Crystal & Symmetry & Functional & Remark & Onset of direct absorption at 1 per μm [eV] & Calculated onset above band gap [eV] & Onset of direct absorption at 10 per μm [eV] & Direct absorption at 589 nm [per μm] & Efficiency of an ideal solar cell 0.5 μm thick by direct absorption [%] \\
\hline
Fr3ThF7 & Cm & r²SCAN shifted to the HSE06 gap + SOC & - & 7.53 & 0.52 & 8.48 & 0.00 & 0.0 \\
C2H2BClF3N & P-1 & r²SCAN+rVV10 shifted to the HSE06 gap & - & 6.34 & 0.08 & 6.98 & 0.00 & 0.0 \\
K3Tl3CrBr8 & C2/m & r²SCAN+U+rVV10 shifted to the HSE06 gap & - & 2.96 & 0.09 & 5.99 & 0.00 & 1.4 \\
C6H18SSi2 & C2/c & r²SCAN+rVV10 shifted to the HSE06 gap & - & 6.01 & 0.14 & 7.29 & 0.00 & 0.0 \\
TbYO2(O2) & Cm & r²SCAN shifted to the HSE06 gap & 4f levels left out & 5.94 & 0.27 & 6.02 & 0.00 & 0.0 \\
Rb2VCl4F2 & C2/m & r²SCAN+U+rVV10 shifted to the HSE06 gap & - & 3.65 & 0.64 & 3.90 & 0.00 & 0.9 \\
K2InPuCl8 & P2/m & r²SCAN+rVV10 shifted to the HSE06 gap & - & 5.16 & 1.71 & 6.31 & 0.00 & 0.0 \\
CrV3Sb2(PO4)6 & P1 & r²SCAN+U shifted to the HSE06 gap & - & 3.20 & 0.17 & 5.34 & 0.00 & 1.4 \\
C4H6FKN2O6S & P-1 & r²SCAN+rVV10 shifted to the HSE06 gap & - & 5.72 & 0.02 & 5.79 & 0.00 & 0.0 \\
LiCoP3O9 & P2_12_12_1 & r²SCAN+U shifted to the HSE06 gap & - & 6.16 & 1.25 & 7.75 & 0.00 & 0.0 \\
KAcSnO4 & I4mm & r²SCAN shifted to the HSE06 gap & - & 4.87 & 0.32 & 5.32 & 0.00 & 0.0 \\
Cs4UCl7 & C2/m & r²SCAN+U shifted to the HSE06 gap & - & 2.83 & 0.00 & 6.41 & 0.00 & 5.9 \\
KHg2O2I & P6_222 & r²SCAN+rVV10 shifted to the HSE06 gap & - & 3.65 & 0.75 & 3.89 & 0.00 & 1.2 \\
CsNaV2Cl8 & R-3 & r²SCAN+U+rVV10 shifted to the HSE06 gap & - & 3.59 & 0.05 & 3.69 & 0.00 & 0.9 \\
Cs3NdNb2O8 & P-3m1 & r²SCAN shifted to the HSE06 gap & 4f levels left out & 5.93 & 0.09 & 6.35 & 0.00 & 0.0 \\
BiBO3 (bismuth orthoborate) & Pna2_1 & r²SCAN shifted to the HSE06 gap + SOC & - & 3.86 & 0.04 & 4.17 & 0.00 & 0.1 \\
Am2O2(CO3) & Cmcm & r²SCAN shifted to the HSE06 gap & - & 2.93 & 0.00 & 3.19 & 0.00 & 5.4 \\
Na3PaCl7 & Cm & r²SCAN+rVV10 shifted to the HSE06 gap & - & 4.91 & 1.63 & 5.04 & 0.00 & 0.4 \\
Li3NbO4 (lithium orthoniobate) & P2/c & r²SCAN shifted to the HSE06 gap & - & 5.71 & 0.22 & 5.86 & 0.00 & 0.0 \\
Gd6SeO12 & R-3 & r²SCAN shifted to the HSE06 gap & - & 3.98 & 0.30 & 5.73 & 0.00 & 0.1 \\
AgZnScF6 & P-31c & r²SCAN shifted to the HSE06 gap & - & 5.57 & 0.82 & 6.40 & 0.00 & 0.0 \\
C14H8CdN4O4 & P2_1/c & r²SCAN+rVV10 shifted to the HSE06 gap & - & 4.55 & 0.15 & 4.64 & 0.00 & 0.0 \\
GdTbO2Br2 & P4mm & r²SCAN+rVV10 shifted to the HSE06 gap & 4f levels left out & 5.70 & 0.14 & 6.04 & 0.00 & 0.0 \\
Sr2Pa2O5Se2 & I4/mmm & r²SCAN shifted to the HSE06 gap & - & 3.50 & 0.43 & 3.61 & 0.00 & 1.8 \\